Calculated properties

Within r²SCAN, WMo8 [I4/mmm, tetragonal] is found to have a C11 of 502 GPa, a C12 of 167 GPa, a C13 of 167 GPa, a C33 of 501 GPa, a C44 of 110 GPa and a C66 of 111 GPa.
La3BiSe6 [Cmc21] was studied in r²SCAN, where its theoretical lowest direct bandgap equals 1.72 eV.